First-principles data

With r2SCAN with HSE06 band edges, we obtain for crystalline HfTaN₂/a-ZrO₂, with 7 O/nm² at the interface (remark: a learned potential made the glass; doubtful) a Schottky barrier to the valence band of 3.747 eV. With r2SCAN with HSE06 band edges, we obtain for largely disordered Zr₃Ir/a-Al₂O₃, with 2 O/nm² at the interface (remark: a learned potential made the glass; doubtful) a Schottky barrier to the valence band of 4.943 eV. Calculations on the a-Mg₀.₆Al₀.₄O₁.₀₃N₀.₁₁/GaN insulator-semiconductor interface with r2SCAN with hybrid band edges (remark: a learned potential made the glass) yield a hole injection barrier of 0.864 eV. Calculations on the a-Ga₀.₉In₀.₁O₁.₅/4H-SiC insulator-semiconductor interface with r2SCAN with hybrid band edges (remark: a learned potential made the glass) yield a hole injection barrier of 2.417 eV. With r2SCAN with hybrid band edges, we obtain for amorphous Mg0.5Y0.5O1.07N0.12 on 4H-SiC (remark: a learned potential made the glass) a hole injection barrier of 1.37 eV. Calculations on the a-Al₀.₆Y₀.₄O₀.₉₁N₀.₃₉/4H-SiC insulator-semiconductor interface with r2SCAN with hybrid band edges (remark: a learned potential made the glass) yield a hole injection barrier of 1.08 eV. With r2SCAN with HSE06 band edges, we obtain for Zr₃Cu/a-ZrO₂ (remark: a learned potential made the glass; doubtful) a Schottky barrier to the valence band of 4.17 eV. Calculations on crystalline WZrN₂/a-Al₂O₃ with r2SCAN with HSE06 band edges (remark: a learned potential made the glass; doubtful) yield a Schottky barrier to the valence band of 3.855 eV.